Computed values

When the 189Os Mössbauer spectrum of RbFeOsO6 (P312) is calculated with DFT-r2SCAN, the osmium isomer shift δIS (rel. to Ir-189 source) is -2.62 mm/s.